Simulation summary

We ran HSE06 hybrid DFT on monoclinic SrGe₂VO₇ in C2 and found that its maximum magnitude of the atomic-sphere moment μ(V) is 0.80 μB.
When a monoclinic Ni₇Si₃(112̄) slab in C2/m (no spin) is calculated with r2SCAN meta-GGA, the γ_surf is 1.91 J/m².
We ran r2SCAN+rVV10 on trigonal Lu₂CI₂ in P3̄m1 and found that its K0 is 42 GPa.
We ran HSE06+BSE on triclinic C₁₄H₁₄N₄O₆ in P1̄ (at 0.5 GPa) and found that its binding energy Eb of the lowest-energy direct exciton is 1.565 eV.
When orthorhombic Zr₆O₂N in Pnnm is calculated with r2SCAN meta-GGA, the 400–700 nm absorption cross section per volume of a sphere in water in the small-particle limit is 14 μm²/μm³ and the 700–1350 nm absorption cross section per volume of a sphere in water in the small-particle limit is 4.9 μm²/μm³.
When monoclinic RuRhCo₃ in Cm is calculated with WC, the DOS within ~0.4 eV of EF is 1.585 states/eV per atom, the spin polarization near EF is -15.68 % and the maximum spin magnetic moment on a single atom is 1.388 μB.
When monoclinic Ge₄Si₉C in Cm is calculated with r2SCAN meta-GGA, the ΔHf is 0.11 eV/atom.
When Na4Tl3AgO8 in C2/m is calculated with HSE06 hybrid DFT, the calculated E_gap with SO coupling is 2.04 eV.
We ran DFT (PBEsol) on hexagonal In₂O₃ (indium sesquioxide) in P6₃/mmc (at 4 GPa) and found that its lowest zone-center optical phonon frequency (negative if imaginary) is 66.91 cm-1.
We ran r2SCAN meta-GGA on tetragonal NbV₃Pd₁₂ in P4/mmm and found that its principal EFG component Vzz at the Nb site is -0.35 ×10²¹ V/m², its EFG asymmetry parameter η at the Nb site is 0.00, its Nb quadrupolar coupling constant CQ (absolute value) is 2.67 MHz and its highest Nb NQR frequency is 0.446 MHz.
We ran r2SCAN with HSE06 band edges on antimony substituting for tin in monoclinic Sn(SO₃)₂ (tin(IV) sulfite) in P2₁/c (in the growth that favours it most) and found that its formation energy (charge 0, Fermi level at VBM) is 1.48 eV and its formation energy (charge -1, Fermi level at VBM) is 3.70 eV.
When rhombohedral Mg₃ZnSe₂Te₂ in R3m is calculated with DFT (PBEsol), the K0 is 45 GPa.